Calculated properties

crystal	space group	functional	bulk modulus [GPa]
NiRhAl2	Fm-3m	r²SCAN	193